Simulation summary

r2SCAN+rVV10 shifted to the HSE06 gap predicts that Rb$_{2}$LiYSb$_{2}$ (Ibam, orthorhombic) has a calculated absorption onset energy minus bandgap of 0.59 eV, an optical absorption edge at 10 μm⁻¹ (direct transitions only) of 2.33 eV, a 589 nm absorption coefficient due to k-conserving transitions of 0.74 per μm and a photovoltaic efficiency limit of a 0.5 μm film from direct optical transitions of 19.2 %.
r2SCAN shifted to the HSE06 gap gives α-LaS$_{2}$ (P2$_{1}$/c, monoclinic) a calculated absorption onset energy minus bandgap of 1.37 eV, an optical absorption edge at 10 μm⁻¹ (direct transitions only) of 2.78 eV, a 589 nm absorption coefficient due to k-conserving transitions of 0.021 per μm and a photovoltaic efficiency limit of a 0.5 μm film from direct optical transitions of 4.1 %.